* PrPaC2 (space group R-3m), (10-14) surface plane: r2SCAN meta-GGA (remark: on (10−14), next to C, Pa and Pr) ΔE‡_diss from N2(g) (r²SCAN) 0.40 eV, N2 dissociated-state energy with the fragments next to each other (r2SCAN meta-GGA) -2.28 eV